DFT results

| formula | space group | case | experimental value | theory | remark | result |
|---|---|---|---|---|---|---|
| BiIn₂GaS₆ | P2₁/m | Bi vacancy defect | - | r²SCAN+rVV10 with HSE06 band edges | - | unpaired electron count at charge +3 0.00; unpaired electron count at charge +2 1; unpaired electron count at charge +1 0.00; unpaired electron count at charge -1 0.00; unpaired electron count at charge -3 0.00 |
| Ag₃PSe₄(100) slab | Pmn2₁ | thickness t = 11.8 Å | - | r2SCAN | - | surface electron affinity 4.15 eV |
| ordered HgS₀.₃₇₅Se₀.₁₂₅Te₀.₅ | P3m1 | - | - | PBEsol | - | lowest Γ-point phonon frequency excluding acoustic modes (imaginary reported as negative) 11.37 1/cm |
| klockmannite CuSe | P63/mmc | - | - | HSE06 | - | calculated VBM–CBM gap 0.00 eV |
| TbIrGe2 | Immm | (100) surface, ending in TbIrGe2 over TbIrGe2 | - | r2SCAN | - | half the trace of the surface stress tensor (tensile positive) 1.7 N/m |
| RuMo2Se4 | P-1 | holes | - | r²SCAN + spin-orbit coupling | The undoped crystal's own electrons and holes change the coefficient by 10 μV/K or more up to 10¹⁸ per cm³ at 600 K and up to 10¹⁹ at 900 K, and the second set's often at heavier doping and lower temperature too. Those values, of which some even have their sign reversed, hang on the gap, and on giving electrons and holes the same relaxation time. r2SCAN usually makes a gap too narrow. HSE06 gives these bands a gap of 0.85 eV | Seebeck coefficient at 300 K and a carrier concentration of 1e+18 cm⁻³ 480 uV/K; Seebeck coefficient at 300 K and a carrier concentration of 1e+19 cm⁻³ 287 uV/K; Seebeck coefficient at 300 K and a carrier concentration of 1e+20 cm⁻³ 124 uV/K; Seebeck coefficient at 300 K and a carrier concentration of 1e+21 cm⁻³ 55 uV/K |
| NiGaF₅ | Pnna | - | - | r²SCAN+U | - | average volume per atom 11.0 A^3/atom |
| WCl₆ | P3̄1m | - | WCl6 (R-3): density 3.5 g/cm³ (298 K) | r²SCAN+D3(BJ) | - | ρ 3.707 g/cm³; mean nearest-neighbour distance 2.291 Å; a-axis length 6.051 Å; cell parameter along the c axis 5.602 Å; ⟨d⟩ from the W site to its 6 NNs 2.291 Å |
| Ni₇Pt₃ | C2/m | - | - | r2SCAN | - | stiffness matrix element C11 350 GPa; stiffness matrix element C12 178 GPa; stiffness matrix element C13 130 GPa; stiffness matrix element C22 313 GPa; stiffness matrix element C23 180 GPa; stiffness matrix element C33 376 GPa |
| two-layer CrAgP₂S₆ slab | - | - | - | r²SCAN+rVV10 | - | normal stiffness K_n 47.4 GPa/nm; shear stiffness 11.9 GPa/nm; gap between the layers' outermost nuclei 2.84 Å |
| SiGe(110) [F4̄3m] covered by BaMg₂P₂(0001) [P3̄m1] | - | - | - | r²SCAN+rVV10 | - | ideal work of separation (W_sep) 1.10 J m-2; minimum interfacial distance 2.27 Å; interface dipole -1.70 eV |
| ordered Cd₀.₅Zn₀.₅I₂ | I4̄ | - | - | r²SCANh | - | calculated smallest direct gap 3.78 eV; ρ 4.52 g/cm³; formation energy with respect to competing phases 2 meV/atom |